When La8SiBi5 (I-4) is calculated with r2SCAN+rVV10, the net magnetic moment μ is 0.29 μB per atom.